Simulation summary

Li5CrF8 (R-3m) | PBE+U | cell volume (hexagonal axes): 436.4 Å³ | number of formula units Z: 3 | volume per atom: 10.39 Å³
cubic barium metatitanate | optB88-vdW | volume of the conventional unit cell (5 atoms): 64.73 Å³ | volume per atom: 12.95 Å³
C17H15NO4S (P-1) | r2SCAN+rVV10 | unit cell volume: 700.0 Å³ | number of formula units Z: 2
Ta5GaP2 (I4/mcm) | DFT-r2SCAN | volume of the conventional unit cell: 501.8 Å³ | number of atoms in the cell: 32 | volume per atom: 15.68 Å³
Co2HfSi2 (I4/mmm) | DFT-PBEsol | unit cell volume: 129.6 Å³ | number of formula units Z: 2
Hf3Ti2Ga3 (P6_3/mcm) | DFT-r2SCAN | unit cell volume (16 atoms): 288.4 Å³
CuHfSnO5 (P2_1) | r2SCAN+rVV10 | cell volume V: 375.4 Å³ | number of atoms in the cell: 32
PdRh3Ni4As2P2 (P1) | SevenNet-l3i5 (machine-learned potential) | volume of the unit cell: 311.7 Å³ | number of atoms in the cell: 24
KCuCl2 (I-42d) | PET-MAD-S 1.6+D3(BJ) (machine-learned potential) (remark: doubtful: it relaxed to a cell whose proportions differ from the given one's by over 8%) | unit cell volume (Z = 4): 367.7 Å³
stannite Cu2CdGeTe4 | DFT-r2SCAN | unit cell volume (Z = 2): 458.7 Å³
1T-PtS2 (P-3m1) | r2SCAN+rVV10 | cell volume V: 56.04 Å³ | number of atoms in the cell: 3
SrHgSn2O6 (Pmn2_1) | DFT-r2SCAN | unit cell volume: 258.2 Å³ | number of formula units Z: 2
dithallium oxide (Tl2O) (P-3m1) | optB86b-vdW | cell volume: 70.08 Å³ | number of formula units Z: 1
ScLiS2 (P3m1) | SevenNet-0 (machine-learned potential) | unit-cell volume: 78.79 Å³ | number of atoms in the cell: 4
RuCo5 (Cmmm) | MACE-MPA-0 (machine-learned potential) | cell volume (12 atoms): 137.8 Å³
β-cadmium diphosphide (P4_32_12) | r2SCAN+rVV10 | volume of the unit cell (Z = 8): 553.9 Å³